First-principles data

## Li2BaZn2O4 [C2/m]
r²SCAN results
D_calc: 5.31 g/cm³
energy relative to competing phases: 13 meV per atom
atomisation energy per atom: 4.19 eV per atom

## fluorite-type Al2Pt, (110) plane strained biaxially by +3%
GGA-PBEsol results
D_calc: 7.931 g/cm³
⟨dNN⟩: 2.554 Å
shortest Pt–neighbor distance in the first coordination shell: 2.554 Å
longest Pt–X distance (X = first-shell neighbor): 2.590 Å
strain component in the direction normal to (110): -4.120 %
observed: unstrained Al2Pt (Fm-3m): density 7.963 g/cm³ (X-ray)

## rhombohedral Al3Sr2BaGe3H3 [R3]
GGA-PBEsol results
D_calc: 4.379 g/cm³
⟨dNN⟩: 2.130 Å
unit cell dimension a: 7.386 Å
cell length c: 14.79 Å
average distance d_avg from Ba to the 3 nearest atoms: 2.583 Å
average distance d_avg from Sr to the 3 nearest atoms: 2.480 Å

## monoclinic BiLuSe3 [P2_1/m]
r²SCAN+rVV10 results
D_calc: 7.13 g/cm³
energy relative to competing phases: 20 meV per atom
atomisation energy per atom: 4.28 eV per atom

## rhombohedral CdBa5C12O12N12 [R-3]
r²SCAN+rVV10 results
D_calc: 4.04 g/cm³
energy relative to competing phases: -1 meV per atom
atomisation energy per atom: 5.99 eV per atom

## Na4Ag3Cl7 [I4/mmm]
r²SCAN+rVV10 results
D_calc: 3.72 g/cm³

## rhombohedral HfGdN2 [R-3m]
r²SCAN results
D_calc: 11.47 g/cm³
atomisation energy per atom: 6.89 eV per atom
density of states at the Fermi level: 0.23 per eV per atom

## Ga2CrMoO6 [R3]
r²SCAN results
D_calc: 6.24 g/cm³
energy relative to competing phases: 93 meV per atom
atomisation energy per atom: 5.22 eV per atom

## FeClF2 [I41/amd]
r²SCAN+U results
D_calc: 2.71 g/cm³

## NaIn3Bi [P4mm]
r²SCAN+rVV10 results
D_calc: 7.20 g/cm³
atomisation energy per atom: 2.47 eV per atom
density of states at the Fermi level: 0.39 per eV per atom

## Ca5Cu2N6 [I4/mmm]
r²SCAN results
D_calc: 3.49 g/cm³
atomisation energy per atom: 4.24 eV per atom
density of states at the Fermi level: 0.43 per eV per atom

## YFe2B2 [I4/mmm]
r²SCAN results
D_calc: 6.19 g/cm³
energy relative to competing phases: 39 meV per atom
atomisation energy per atom: 5.51 eV per atom
density of states at the Fermi level: 0.33 per eV per atom

## LiPaRh2 [Fm-3m]
r²SCAN results
D_calc: 10.83 g/cm³
atomisation energy per atom: 5.29 eV per atom
density of states at the Fermi level: 0.95 per eV per atom

## Sc2Ni2Ge [I4/mmm]
r²SCAN results
D_calc: 5.53 g/cm³
energy relative to competing phases: 382 meV per atom
atomisation energy per atom: 4.58 eV per atom
density of states at the Fermi level: 0.69 per eV per atom

## monoclinic WFeCl6 [Cc]
r²SCAN+rVV10 results
D_calc: 4.20 g/cm³
energy relative to competing phases: 16 meV per atom
atomisation energy per atom: 3.77 eV per atom

## orthorhombic Ir4U3Ge4 [Immm]
r²SCAN results
D_calc: 14.08 g/cm³
energy relative to competing phases: 30 meV per atom
atomisation energy per atom: 6.17 eV per atom
density of states at the Fermi level: 0.53 per eV per atom

## tetragonal Zn2Ag2Sr [I4/mmm]
r²SCAN results
D_calc: 6.68 g/cm³
density of states at the Fermi level: 0.43 per eV per atom

## hexagonal CrGdC2 [P6_3/mmc]
r²SCAN results
D_calc: 7.90 g/cm³
energy relative to competing phases: 87 meV per atom
atomisation energy per atom: 5.89 eV per atom
density of states at the Fermi level: 0.35 per eV per atom

## orthorhombic CuY2O4 [Cmce]
r²SCAN+rVV10 results
D_calc: 5.86 g/cm³
energy relative to competing phases: 4 meV per atom
atomisation energy per atom: 6.48 eV per atom

## TbPtGe2 [Immm]
r²SCAN results
D_calc: 10.72 g/cm³
energy relative to competing phases: -23 meV per atom
density of states at the Fermi level: 0.26 per eV per atom

## hexagonal Sc3LuCs4O8 [P6_3/mmc]
r²SCAN results
D_calc: 6.09 g/cm³
energy relative to competing phases: 96 meV per atom
atomisation energy per atom: 5.43 eV per atom

## rhombohedral Mn2Bi2S5 [R-3m]
r²SCAN results
D_calc: 5.08 g/cm³
atomisation energy per atom: 3.55 eV per atom

## monoclinic ScOI [C2/m]
r²SCAN+rVV10 results
D_calc: 4.67 g/cm³
energy relative to competing phases: -25 meV per atom
atomisation energy per atom: 5.68 eV per atom

## tetragonal NiFeP [P4/nmm]
r²SCAN results
D_calc: 7.08 g/cm³
energy relative to competing phases: 31 meV per atom
atomisation energy per atom: 4.64 eV per atom
density of states at the Fermi level: 0.29 per eV per atom

## orthorhombic Ni3Sc2Si4 [Cmce]
GGA-PBE results
D_calc: 5.09 g/cm³
atomisation energy per atom: 5.29 eV per atom
density of states at the Fermi level: 0.52 per eV per atom

## Au2GeS3 [Cmc21]
r²SCAN results
D_calc: 6.51 g/cm³
energy relative to competing phases: 53 meV per atom
atomisation energy per atom: 3.47 eV per atom

## cubic SnZn6O8 [Fm-3m]
r²SCAN results
D_calc: 6.65 g/cm³
energy relative to competing phases: 139 meV per atom
atomisation energy per atom: 3.87 eV per atom

## hexagonal InPa2C [P6_3/mmc]
r²SCAN results
D_calc: 11.58 g/cm³
energy relative to competing phases: 37 meV per atom
atomisation energy per atom: 6.03 eV per atom
density of states at the Fermi level: 1.11 per eV per atom

## Ru3Rh4B3 [P63mc]
r²SCAN results
D_calc: 10.83 g/cm³
energy relative to competing phases: 93 meV per atom
atomisation energy per atom: 6.11 eV per atom
density of states at the Fermi level: 1.09 per eV per atom

## orthorhombic RePbO4Cl [Pmn2_1]
GGA-PBE results
D_calc: 5.88 g/cm³
energy relative to competing phases: 9 meV per atom
atomisation energy per atom: 5.09 eV per atom

## cubic perovskite MgCsCl3
r²SCAN+rVV10 results
D_calc: 3.42 g/cm³
energy relative to competing phases: 13 meV per atom
atomisation energy per atom: 3.64 eV per atom
observed: MgCsCl3 (hexagonal, CsNiCl3 type, P63/mmc): density 3.09 g/cm³ (single crystal, X-ray density)

## tetragonal Y2PS [P4/mmm]
GGA-PBEsol results
D_calc: 4.727 g/cm³
⟨dNN⟩: 2.762 Å
average distance d_avg from S to the 6 nearest atoms: 2.766 Å
average distance d_avg from P to the 6 nearest atoms: 2.766 Å